r2SCAN, for the best-conducting or the mean polarisation gives NiAs-type palladium antimonide a lowest plasmon energy for the electric field along the most conductive direction or averaged over directions of 15.25 eV.

r2SCAN, for the best-conducting or the mean polarisation predicts that Sr2Bi2IBr [P4mm] has a lowest plasmon energy for the electric field along the most conductive direction or averaged over directions of 2.70 eV.

r2SCAN, for the best-conducting or the mean polarisation gives 4Hb-TaS2 [P63/mmc] a lowest plasmon energy for the electric field along the most conductive direction or averaged over directions of 22.33 eV.

r2SCAN+rVV10, for the best-conducting or the mean polarisation predicts that NiAs-type platinum monobismuthide has a lowest plasmon energy for the electric field along the most conductive direction or averaged over directions of 13.36 eV.

r2SCAN, for the best-conducting or the mean polarisation predicts that ScZr3Ni2 [Fmm2] has a lowest plasmon energy for the electric field along the most conductive direction or averaged over directions of 16.00 eV.

r2SCAN, for the best-conducting or the mean polarisation gives SrTl [Pm-3m] (remark: above a zero of ε1 at 4.56 eV that is too damped to count) a lowest plasmon energy for the electric field along the most conductive direction or averaged over directions of 6.71 eV.

PBEsol, for the best-conducting or the mean polarisation gives Mg₂Pd₂Sn [R-3m] (wavelength: 633, thickness: 10) (remark: above a zero of ε1 at 2.23 eV that is too damped to count) a lowest plasmon energy for the electric field along the most conductive direction or averaged over directions of 13.46 eV.

r2SCAN, for the best-conducting or the mean polarisation predicts that Hf2InB2 [P-6m2] (remark: above a zero of ε1 at 1.38 eV that is too damped to count) has a lowest plasmon energy for the electric field along the most conductive direction or averaged over directions of 17.64 eV.

r2SCAN, for the best-conducting or the mean polarisation predicts that LuNiSn₄ [Cmmm] has a lowest plasmon energy for the electric field along the most conductive direction or averaged over directions of 14.63 eV.

r2SCAN, for the best-conducting or the mean polarisation gives Cd₃Li₂ [P4/mbm] a lowest plasmon energy for the electric field along the most conductive direction or averaged over directions of 8.46 eV.

r2SCAN+rVV10, for the best-conducting or the mean polarisation gives Li3Pt2Bi2 [Pmn21] (remark: above a zero of ε1 at 2.47 eV that is too damped to count) a lowest plasmon energy for the electric field along the most conductive direction or averaged over directions of 13.66 eV.

r2SCAN, for the best-conducting or the mean polarisation predicts that B2 RuZr [Pm-3m] has a lowest plasmon energy for the electric field along the most conductive direction or averaged over directions of 11.54 eV.

r2SCAN, for the best-conducting or the mean polarisation gives BeHfNi [P-6m2] (wavelength: 1064, thickness: 10) a lowest plasmon energy for the electric field along the most conductive direction or averaged over directions of 17.85 eV.

PBEsol, for the best-conducting or the mean polarisation gives C₂₉Cs₄ [P2/m] (wavelength: 633, thickness: 10) a lowest plasmon energy for the electric field along the most conductive direction or averaged over directions of 2.05 eV.

r2SCAN, for the best-conducting or the mean polarisation predicts that KPtB [P-6m2] has a lowest plasmon energy for the electric field along the most conductive direction or averaged over directions of 2.01 eV.

r2SCAN, for the best-conducting or the mean polarisation gives CaIn7Sn [P3m1] a lowest plasmon energy for the electric field along the most conductive direction or averaged over directions of 11.51 eV.

r2SCAN+rVV10, for the best-conducting or the mean polarisation predicts that BaPSbZn [P4/nmm] has a lowest plasmon energy for the electric field along the most conductive direction or averaged over directions of 12.64 eV.

r2SCAN, for the best-conducting or the mean polarisation gives AlCZr₂ MAX phase [P6₃/mmc] a lowest plasmon energy for the electric field along the most conductive direction or averaged over directions of 16.78 eV.

r2SCAN, for the best-conducting or the mean polarisation predicts that CaIn₄MgSn₂ [P4/mmm] has a lowest plasmon energy for the electric field along the most conductive direction or averaged over directions of 12.31 eV.

r2SCAN+rVV10, for the best-conducting or the mean polarisation predicts that P₂RbRh₂ [I4/mmm] has a lowest plasmon energy for the electric field along the most conductive direction or averaged over directions of 13.95 eV.

r2SCAN+rVV10, for the best-conducting or the mean polarisation predicts that BaPd₂Sb₂ [I4/mmm] has a lowest plasmon energy for the electric field along the most conductive direction or averaged over directions of 11.50 eV.

r2SCAN+rVV10, for the best-conducting or the mean polarisation predicts that Li₂Sn₅ [P4/mbm] (wavelength: 633, thickness: 10) has a lowest plasmon energy for the electric field along the most conductive direction or averaged over directions of 14.21 eV.

r2SCAN, for the best-conducting or the mean polarisation gives AuSb2 [Pa-3] a lowest plasmon energy for the electric field along the most conductive direction or averaged over directions of 15.27 eV.

r2SCAN, for the best-conducting or the mean polarisation gives LaOs₂Si₂ [I4/mmm] (wavelength: 633, thickness: 10) a lowest plasmon energy for the electric field along the most conductive direction or averaged over directions of 16.52 eV.

r2SCAN, for the best-conducting or the mean polarisation gives AuK₃Li₂ [P4/nmm] a lowest plasmon energy for the electric field along the most conductive direction or averaged over directions of 4.62 eV.

r2SCAN, for the best-conducting or the mean polarisation gives zirconium trichloride [P6₃/mcm] (wavelength: 633, thickness: 10) a lowest plasmon energy for the electric field along the most conductive direction or averaged over directions of 2.38 eV and a photon energy at which the interband ε2 reaches 1 for the best-conducting or the mean polarization of 0.39 eV.

PBEsol, for the best-conducting or the mean polarisation gives AsSeTh [P4/nmm] (wavelength: 555, thickness: 200) (remark: above a zero of ε1 at 1.83 eV that is too damped to count) a lowest plasmon energy for the electric field along the most conductive direction or averaged over directions of 17.04 eV.

r2SCAN, for the best-conducting or the mean polarisation predicts that BaPt₂Sb₂ [C2/m] has a lowest plasmon energy for the electric field along the most conductive direction or averaged over directions of 12.77 eV.

r2SCAN, for the best-conducting or the mean polarisation predicts that Mo₃Tc [Fm-3m] (wavelength: 633, thickness: 10) has a lowest plasmon energy for the electric field along the most conductive direction or averaged over directions of 11.19 eV.

PBEsol, for the best-conducting or the mean polarisation predicts that HgNa₂Sr₂ [P4/mmm] (wavelength: 633, thickness: 10) has a lowest plasmon energy for the electric field along the most conductive direction or averaged over directions of 4.33 eV.

r2SCAN, for the best-conducting or the mean polarisation predicts that Li₂PtSi [P4/nmm] (remark: above a zero of ε1 at 2.50 eV that is too damped to count) has a lowest plasmon energy for the electric field along the most conductive direction or averaged over directions of 18.28 eV.

r2SCAN+rVV10, for the best-conducting or the mean polarisation gives BaKPo₃ [Cmcm] (remark: above a zero of ε1 at 4.10 eV that is too damped to count) a lowest plasmon energy for the electric field along the most conductive direction or averaged over directions of 10.90 eV.